Simulation summary

compound & symmetry & method & birefringence Δn & refraction index \\
\hline
Pt$_{2}$LiS$_{3}$ & P6$_{3}$mc, No. 186 & r²SCAN, of the electrons alone, at long wavelengths & 1.142 & 3.240 \\